* C15H9NO2 (P-1): r2SCAN+rVV10 2p-projected electron count per N site in the occupied bands 3.5, DOS-weighted average of E − E_VBM over occupied N 2p states -3.70 eV